Computed values

Task: estimate the r2SCAN+U result for Ca1 Mo2 O8 Pa1 in #82.
Answer: energy above hull 134 meV/atom, density 6.65 g/cm³ and formation energy with spin-orbit coupling -2.801 eV/atom

Task: estimate the r²SCAN result for Cd1 Ga1 O5 Sb1 in #15.
Answer: energy above hull 21 meV/atom, cohesive energy 4.28 eV/atom, density 6.37 g/cm³ and formation energy with spin-orbit coupling -1.688 eV/atom